Calculated properties

Q: What does r2SCAN+rVV10 give for Pb<sub>15</sub>FeS<sub>48</sub> (Cm) (remark: the magnetic order is undecided)?
A: The total magnetic moment per atom is 0.1 Bohr magnetons per atom.

Task: estimate the r2SCAN+D4 result for GeNb3Te6 (Pnma) (remark: the magnetic order is undecided).
Answer: total magnetic moment per atom 0.0 Bohr magnetons per atom

Task: estimate the r2SCAN+rVV10 result for ordered CeOBr<sub>0.75</sub>Cl<sub>0.25</sub> (Amm2).
Answer: total magnetic moment per atom 0.3 Bohr magnetons per atom

Q: What does DFT (r2SCAN) give for BaMn2P2 (I4/mmm)?
A: The total magnetic moment per atom is 0.0 Bohr magnetons per atom.

Task: estimate the hybrid DFT (HSE06) result for Co2NiCu (P4mm).
Answer: total magnetic moment per atom 1.1 Bohr magnetons per atom

Task: estimate the r2SCAN+rVV10 result for MnAu<sub>2</sub>(CN)<sub>8</sub>·8H<sub>2</sub>O (P-1).
Answer: total magnetic moment per atom 0.1 Bohr magnetons per atom

Task: estimate the DFT (r2SCAN) result for FeCoIrZn (F-43m).
Answer: total magnetic moment per atom 1.2 Bohr magnetons per atom

Q: What does DFT (r2SCAN) give for NpFe<sub>4</sub>Al<sub>8</sub> (I4/mmm)?
A: The total magnetic moment per atom is 0.3 Bohr magnetons per atom.

Q: What does DFT (r2SCAN) give for Ba<sub>2</sub>SrCu<sub>3</sub>O<sub>6</sub> (P4/mmm)?
A: The total magnetic moment per atom is 0.0 Bohr magnetons per atom.

Task: estimate the DFT (r2SCAN) result for CrRh<sub>2</sub>Sn (I4/mmm).
Answer: total magnetic moment per atom 0.0 Bohr magnetons per atom

Q: What does PBEsol+SOC give for TiFe<sub>3</sub>Al<sub>2</sub> (P4/mmm) (-1.2% biaxial strain in the (001) plane)?
A: The total magnetic moment per atom is 0.2 Bohr magnetons per atom.

Task: estimate the DFT (r2SCAN) result for Mg<sub>2</sub>Pd<sub>6</sub>Ag (P4<sub>2</sub>/mnm).
Answer: total magnetic moment per atom 0.0 Bohr magnetons per atom

Q: What does DFT (r2SCAN) give for Ti6AlGe3 (Cmcm)?
A: The total magnetic moment per atom is 0.0 Bohr magnetons per atom.

Task: estimate the DFT-PBEsol result for HfMn2O6 (P-31m) (remark: not the ground state).
Answer: total magnetic moment per atom 0.7 Bohr magnetons per atom

Q: What does DFT-PBEsol give for zincblende MgSe?
A: The total magnetic moment per atom is 0.0 Bohr magnetons per atom.

Task: estimate the r2SCAN+rVV10 result for Hf<sub>2</sub>AlSi<sub>2</sub> (Immm).
Answer: total magnetic moment per atom 0.0 Bohr magnetons per atom

Q: What does DFT (r2SCAN) give for Li<sub>3</sub>Nb<sub>2</sub>N<sub>4</sub> (R-3m)?
A: The total magnetic moment per atom is 0.0 Bohr magnetons per atom.

Task: estimate the DFT (r2SCAN) result for Ba<sub>2</sub>ZnF<sub>7</sub> (C2/c).
Answer: total magnetic moment per atom 0.1 Bohr magnetons per atom

Task: estimate the r2SCAN+U result for NiPtO<sub>2</sub> (R-3m).
Answer: total magnetic moment per atom 0.3 Bohr magnetons per atom

Q: What does r2SCAN+rVV10 give for Ag<sub>2</sub>Sb<sub>2</sub>MnSe<sub>6</sub> (C2) (C2 order with 44% unlike pairs)?
A: The total magnetic moment per atom is 0.4 Bohr magnetons per atom.

Q: What does DFT (r2SCAN) give for Fe<sub>2</sub>ZnGa (I4/mmm)?
A: The total magnetic moment per atom is 0.0 Bohr magnetons per atom.

Task: estimate the hybrid DFT (HSE06) result for La<sub>4</sub>Al<sub>6</sub>O<sub>15</sub> (C2/c).
Answer: total magnetic moment per atom 0.0 Bohr magnetons per atom

Q: What does r2SCAN+rVV10 give for Na3BiO4 (P2/c)?
A: The total magnetic moment per atom is 0.0 Bohr magnetons per atom.

Task: estimate the DFT (r2SCAN) result for CrInTe<sub>4</sub> (P2/m) (-4.5% uniaxial strain along [010]).
Answer: total magnetic moment per atom 0.0 Bohr magnetons per atom

Task: estimate the r2SCAN+rVV10 result for CaSc<sub>2</sub>Se<sub>4</sub> (P2/m).
Answer: total magnetic moment per atom 0.0 Bohr magnetons per atom

Task: estimate the hybrid DFT (HSE06) result for CuCrO2 (P63/mmc) (-0.75% biaxial strain in the (0001) plane).
Answer: total magnetic moment per atom 0.8 Bohr magnetons per atom

Q: What does DFT (r2SCAN) give for AgCuHgGeTe<sub>4</sub> (I-4)?
A: The total magnetic moment per atom is 0.0 Bohr magnetons per atom.

Task: estimate the rMS-RPBEl result for IrNi5 (P-62m).
Answer: total magnetic moment per atom 0.7 Bohr magnetons per atom

Q: What does DFT (r2SCAN) give for Gd<sub>8</sub>Rh<sub>5</sub>C<sub>12</sub> (C2/m)?
A: The total magnetic moment per atom is 0.0 Bohr magnetons per atom.

Q: What does r2SCAN+U give for K2PbNi(NO2)6 (Fm-3)?
A: The total magnetic moment per atom is 0.1 Bohr magnetons per atom.

Task: estimate the DFT (r2SCAN) result for the (001) surface of Ca3CrN3 (Cmcm) (5.0 Å film).
Answer: total magnetic moment per atom 0.1 Bohr magnetons per atom

Task: estimate the hybrid DFT (HSE06) result for Np<sub>2</sub>S<sub>5</sub> (P4<sub>2</sub>/nmc) (remark: doubtful: the k-mesh, or the interpolation on it, may be too coarse).
Answer: total magnetic moment per atom 0.9 Bohr magnetons per atom